{"compound": "Sc2P3N7", "space_group": "P-421m", "system": "holes", "method": "r2SCAN + spin-orbit coupling", "thermoelectric power (TEP) at 600 K with doping of 1e+18 per cubic centimetre [uV/K]": 739, "thermoelectric power (TEP) at 600 K with doping of 1e+19 per cubic centimetre [uV/K]": 541, "thermoelectric power (TEP) at 600 K with doping of 1e+20 per cubic centimetre [uV/K]": 344, "thermoelectric power (TEP) at 600 K with doping of 1e+21 per cubic centimetre [uV/K]": 163}
{"compound": "In2GeTe4", "space_group": "I-42m", "system": "holes", "method": "HSE06 + spin-orbit coupling", "thermoelectric power (TEP) at 600 K with doping of 1e+18 per cubic centimetre [uV/K]": -43, "thermoelectric power (TEP) at 600 K with doping of 1e+19 per cubic centimetre [uV/K]": 287, "thermoelectric power (TEP) at 600 K with doping of 1e+20 per cubic centimetre [uV/K]": 237, "thermoelectric power (TEP) at 600 K with doping of 1e+21 per cubic centimetre [uV/K]": 68}
{"compound": "Pt2GeO6", "space_group": "C2/m", "system": "hole-type charge carriers", "method": "HSE06 + spin-orbit coupling", "thermoelectric power (TEP) at 600 K with doping of 1e+18 per cubic centimetre [uV/K]": 783, "thermoelectric power (TEP) at 600 K with doping of 1e+19 per cubic centimetre [uV/K]": 584, "thermoelectric power (TEP) at 600 K with doping of 1e+20 per cubic centimetre [uV/K]": 386, "thermoelectric power (TEP) at 600 K with doping of 1e+21 per cubic centimetre [uV/K]": 194}
{"compound": "Hf2SeS3", "space_group": "P-3m1", "system": "electrons in the conduction band", "method": "HSE06 + spin-orbit coupling", "thermoelectric power (TEP) at 600 K with doping of 1e+18 per cubic centimetre [uV/K]": -572, "thermoelectric power (TEP) at 600 K with doping of 1e+19 per cubic centimetre [uV/K]": -378, "thermoelectric power (TEP) at 600 K with doping of 1e+20 per cubic centimetre [uV/K]": -214, "thermoelectric power (TEP) at 600 K with doping of 1e+21 per cubic centimetre [uV/K]": -129}
{"compound": "Zr3TiS8", "space_group": "R-3m", "system": "electrons in the conduction band", "method": "r2SCAN + spin-orbit coupling", "remark": "The undoped crystal's own electrons and holes change the coefficient by 10 μV/K or more up to 10¹⁸ per cm³ at 600 K and up to 10¹⁹ at 900 K, and the second set's often at heavier doping and lower temperature too. Those values hang on the gap, and on giving electrons and holes the same relaxation time. r2SCAN usually makes a gap too narrow. HSE06 gives these bands a gap of 1.28 eV", "thermoelectric power (TEP) at 600 K with doping of 1e+18 per cubic centimetre [uV/K]": -628, "thermoelectric power (TEP) at 600 K with doping of 1e+19 per cubic centimetre [uV/K]": -445, "thermoelectric power (TEP) at 600 K with doping of 1e+20 per cubic centimetre [uV/K]": -264, "thermoelectric power (TEP) at 600 K with doping of 1e+21 per cubic centimetre [uV/K]": -118}
{"compound": "Cs2Al2O(AsO4)2", "space_group": "P-1", "system": "electrons", "method": "HSE06 + spin-orbit coupling", "thermoelectric power (TEP) at 600 K with doping of 1e+18 per cubic centimetre [uV/K]": -485, "thermoelectric power (TEP) at 600 K with doping of 1e+19 per cubic centimetre [uV/K]": -290, "thermoelectric power (TEP) at 600 K with doping of 1e+20 per cubic centimetre [uV/K]": -118}
{"compound": "LaZnSbO", "space_group": "P4/nmm", "system": "electrons in the conduction band", "method": "HSE06 + spin-orbit coupling", "thermoelectric power (TEP) at 600 K with doping of 1e+18 per cubic centimetre [uV/K]": -321, "thermoelectric power (TEP) at 600 K with doping of 1e+19 per cubic centimetre [uV/K]": -239, "thermoelectric power (TEP) at 600 K with doping of 1e+20 per cubic centimetre [uV/K]": -79}
{"compound": "zinc-blende AlP", "system": "hole-type charge carriers", "method": "HSE06 + spin-orbit coupling", "thermoelectric power (TEP) at 600 K with doping of 1e+18 per cubic centimetre [uV/K]": 683, "thermoelectric power (TEP) at 600 K with doping of 1e+19 per cubic centimetre [uV/K]": 485, "thermoelectric power (TEP) at 600 K with doping of 1e+20 per cubic centimetre [uV/K]": 290, "thermoelectric power (TEP) at 600 K with doping of 1e+21 per cubic centimetre [uV/K]": 116}